Simulation summary

At the DFT-r2SCAN level, orthorhombic Ge3 Mn2 O18 Sr6 Ti1 in Cmmm, #65 shows a unit cell volume (60 atoms) of 667.2 Å³. According to DFT-PBEsol, β-PbO2 in P42/mnm has a unit cell volume of 84.88 Å³ and a number of atoms in the cell of 6. At the DFT-r2SCAN level, monoclinic Ir4 Si5 in P2_1/m, #11 shows a unit cell volume (18 atoms) of 260.8 Å³. According to PET-MAD-S 1.6+D3(BJ) (machine-learned potential), GaYSb2 in P3m1 has a unit cell volume of 138.8 Å³ and a number of atoms in the cell of 4. According to EAM (force field), trigonal Al1 Cu1 Ni1 in P3m1, #156 (remark: doubtful: it relaxed to a cell whose proportions differ from the given one's by over 8%) has a unit cell volume (Z = 1) of 39.30 Å³ and a volume per atom of 13.10 Å³. According to DFT-r2SCAN, ZrTiCu2Si4 in P4mm has a unit cell volume (8 atoms) of 116.2 Å³. At the MACE-MPA-0 (machine-learned potential) level, rhombohedral Ba1 Co2 O8 P2 in R-3, #148 shows a unit cell volume (hexagonal axes, Z = 3) of 499.6 Å³. At the Stillinger-Weber (force field) level, Hg3ZnS2Te2 in Pmm2 shows a unit cell volume of 221.2 Å³, a number of atoms in the cell of 8 and a volume per atom of 27.66 Å³. According to DFT-r2SCAN, AgSbS2 in P2/c has a unit cell volume of 356.3 Å³ and a number of atoms in the cell of 16. At the r2SCAN0 level, Ba2Hg(BO3)2 in Pbcn shows a unit cell volume (Z = 4) of 772.2 Å³. At the OFR2 level, tetragonal Ge1 Pt3 Sc1 in P4mm, #99 shows a unit cell volume of 89.73 Å³ and a number of atoms in the cell of 5. According to DFT-r2SCAN, orthorhombic B6 Ir1 Mo1 Ru1 in Ama2, #40 has a unit cell volume (Z = 4) of 327.6 Å³ and a volume per atom of 9.100 Å³.